DFT results

formula, symmetry, case, method, remark, result
Sr2Cu3O5, Cmmm, neutral O vacancy, DFT (r2SCAN), -, change in total cell magnetization due to one vacancy 0.03 μB
cubic Mn22FeC6, Fm-3m, -, DFT (r2SCAN), -, Mn 3d partial density of states at the Fermi level per eV per Mn atom 0.62; Fe 3d partial density of states at the Fermi level per eV per Fe atom 0.77; C 2p partial density of states at the Fermi level per eV per C atom 0.10
orthorhombic TaNiRhPd, Pmmm, -, DFT (r2SCAN), -, small-sphere absorption in water over the 400–700 nm range 6.5 μm²/μm³; small-sphere absorption in water over the 700–1350 nm range 2.0 μm²/μm³
orthorhombic Zr3FeB7, Cmcm, -, DFT (r2SCAN), -, magnetic moment 0.00 μB/atom
Pn-3m Cu2O(110) on Fm-3m CaSe(100), -, -, r²SCAN+rVV10, -, work per unit area to separate the interface into two free surfaces 1.19 J/m²; d_min (film–substrate) 2.26 Å; dipole potential step across the interface 0.45 eV
marcasite-type RuN2, -, -, r²SCAN+DMFT at 600 K with a fixed double counting, -, relative DMFT spectral weight of the magnetic ions at the poorer gap edge (taken as 0 for no gap or a gap set by a wide band) 0.00 %
monoclinic TiVO4, C2/m, "(001) surface, film 12.3 angstroms in thickness", hybrid DFT (HSE06), -, theoretical energy gap 2.09 eV
tetragonal LaMg2AuIn, I4mm, -, DFT (r2SCAN), -, imaginary part of the interband dielectric function at 0.5 eV 70; imaginary part of the interband dielectric function at 0.75 eV 44; imaginary part of the interband dielectric function at 1 eV 26; imaginary part of the interband dielectric function at 1.25 eV 24; imaginary part of the interband dielectric function at 1.5 eV 20; imaginary part of the interband dielectric function at 2 eV 15
orthorhombic ScOF, Fddd, -, DFT (r2SCAN), -, average Bader charge of Sc 2.17 e; average Bader charge of O -1.36 e; average Bader charge of F -0.80 e
trigonal TlGeSbBr6, P312, "neutral interstitial Cu atom, 27 atoms/cell", LC-ωPBE, -, theoretical maximum gap around the Fermi energy 3.314 eV; total magnetization of the cell 1 μB; maximum local spin moment 0.149 μB
rhombohedral Ta6MnAl6, R-3m, (01-12) surface, DFT (r2SCAN), -, surface energy σ 2.21 J/m²
BaZrO3, R-3c, -, rigid-ion Morse (force field), doubtful, min. optical phonon freq. at Γ (imag. as negative) 134.6 cm-1